Computed values

Crystal; Symmetry; Method; Remark; Result
Mn5Au; P-62m; HSE06 hybrid DFT; doubtful; "cell volume 104.6 Å³; number of formula units Z 1"
Ba2PtZn3Sn4; P-4m2; r2SCAN meta-GGA; -; cell volume (10 atoms) 253.0 Å³
Ti2CuZnSi4; P-4m2; PET-OMAD-S (machine-learned potential); -; "cell volume (Z = 1) 108.4 Å³; volume per atom 13.55 Å³"
MnZnSe2; C2/m; PET-OMat-S (machine-learned potential); -; cell volume (8 atoms) 158.9 Å³
SiO2; P2_1/c; r2SCAN+D3(BJ)-ATM; -; "cell volume 325.8 Å³; number of formula units Z 8"
NaAs4O6Br; P-31m; r2SCAN+rVV10; -; "cell volume 199.7 Å³; number of formula units Z 1"
MoCoSi; F-43m; DFT-LDA; -; cell volume (12 atoms) 161.9 Å³
Sr2OTe; P4/nmm; PET-OMAD-S+D3(BJ) (machine-learned potential); -; cell volume (8 atoms) 201.2 Å³